Simulation summary

formula; symmetry; system; functional; remark; result; lab value
SrCuNb2O6F; I-4m2; -; r2SCAN meta-GGA; -; compression modulus 101 GPa; -
Y2ScIn; P4/mmm; -; r2SCAN meta-GGA; -; E_form -0.33 eV/atom; -
La4N2Se3; C2/c; conduction electrons; HSE06 + spin-orbit coupling; -; "thermoelectric power at 300 K and a carrier density of 1e+18 cm⁻³ -561 μV/K; thermoelectric power at 300 K and a carrier density of 1e+19 cm⁻³ -363 μV/K; thermoelectric power at 300 K and a carrier density of 1e+20 cm⁻³ -169 μV/K; thermoelectric power at 300 K and a carrier density of 1e+21 cm⁻³ -28 μV/K"; -
ThAl4C4; I4/m; hole carriers; HSE06 + spin-orbit coupling; -; "thermoelectric power at 600 K and a carrier density of 1e+18 cm⁻³ -80 μV/K; thermoelectric power at 600 K and a carrier density of 1e+19 cm⁻³ 292 μV/K; thermoelectric power at 600 K and a carrier density of 1e+20 cm⁻³ 261 μV/K; thermoelectric power at 600 K and a carrier density of 1e+21 cm⁻³ 116 μV/K"; -
Ca2Mg2Bi3; C2/m; -; HSE06 hybrid DFT; -; "calculated minimum vertical gap between the valence and conduction bands 0.61 eV; calculated Eg (with SOC) 0.13 eV; calculated spin-orbit-corrected direct band-gap energy 0.13 eV"; -
Cr3Al8; C2/m; -; r2SCAN meta-GGA; -; compression modulus 98 GPa; -
RbBaPbF5; Cc; -; r²SCAN+U; -; "density 5.01 g/cm^3; E_hull (compound itself excluded from the hull) 69 meV atom⁻¹"; -
C6H7ClN2O2; P-1; -; r²SCAN+rVV10; -; "E_hull 369 meV atom⁻¹; atomization energy per atom 4.61 eV/atom; density 1.64 g/cm^3"; -
Sc5ZrIn6; Immm; -; r2SCAN meta-GGA; -; "Bader volume averaged over Sc sites 13.7 Å^3; Bader volume averaged over Zr sites 20.0 Å^3; Bader volume averaged over In sites 29.7 Å^3"; -
B2 CsCl; -; (321) surface plane, outermost layer a half layer of CsCl, subsurface CsCl; r²SCAN+rVV10; -; "perpendicular relaxation of the outermost cesium atoms away from the slab's central plane 0.00 Å; perpendicular relaxation of the outermost chlorine atoms away from the slab's central plane -0.01 Å"; -
ScMg3Zn4; I4/mmm; -; r2SCAN meta-GGA; -; "hyperbolic bandwidth 0.00 eV; mean imaginary part of the interband dielectric function from 800 to 2500 nm 51"; -
Ca2EuBi2; P-3m1; -; r²SCAN+rVV10; -; cell volume per atom 36.5 Å³ per atom; -
Cr; Im-3m; (100) surface; r2SCAN meta-GGA; -; workfunction 3.73 eV; work function 4.46 eV (single crystal, (100) face)
BaLa; P-6m2; -; HSE06 hybrid DFT; -; wavenumber of the lowest-lying optical phonon at the Brillouin zone centre (negative if imaginary) 34.46 1/cm; -
6H-BaTcO3; -; at 600 kelvin; r2SCAN meta-GGA; -; "third-order force as a percentage of the second-order force for classical thermal displacements 22; 100 × τ_4ph⁻¹/τ_total⁻¹ for heat-carrying modes 11; percentage contribution of tunneling to thermal conductivity 20"; -
ZrTiZn; I4mm; -; HSE06 hybrid DFT; doubtful: it includes the strain energy of another functional's geometry; E_form -0.15 eV/atom; -
YAg3S3; R-3; -; HSE06 hybrid DFT; -; "calculated minimum vertical gap between the valence and conduction bands 2.25 eV; calculated Eg (with SOC) 2.25 eV"; -
BaCaGa4O8; P-31m; -; HSE06 hybrid DFT; -; "calculated minimum vertical gap between the valence and conduction bands 4.58 eV; calculated Eg (with SOC) 4.56 eV"; -
AlGaSb2(001) contacted by VZn3; -; -; r2SCAN meta-GGA; -; interfacial energy 0.84 J/m²; -
Nb4GeC2As; P-6m2; -; r2SCAN meta-GGA; -; "ħω_p (intraband, unscreened) 4.29 eV; lowest bare plasma energy over all polarisations 4.09 eV; position of the lowest plasmon resonance 20.61 eV; localised surface plasmon Q factor (−ε1/ε2) for 633 nm light 0.06; fraction of incident sunlight absorbed by an opaque specimen 43 %; daylight transmission at 10 nm thickness 24 %"; -
C7H6ClNO2; P-1; -; r²SCAN+rVV10; -; electron effective mass m* 7.50 m_e; -
SrLaMn2O6; I-42m; -; r²SCAN+U; -; "ε2 at 0.5 eV excluding the intraband (Drude) term 2.7; ε2 at 0.75 eV excluding the intraband (Drude) term 3.0; ε2 at 1 eV excluding the intraband (Drude) term 2.8; ε2 at 1.25 eV excluding the intraband (Drude) term 2.4; ε2 at 1.5 eV excluding the intraband (Drude) term 2.6; ε2 at 2 eV excluding the intraband (Drude) term 4.1"; -
Hf3TiIr4; Imm2; -0.5% biaxial strain in the (100) plane; DFT (PBEsol); -; cell volume per atom 16.3 Å³ per atom; -
DyZn5; P6/mmm; (10-10) surface, ending in Zn over 2 Zn; r2SCAN meta-GGA; -; workfunction 4.29 eV; -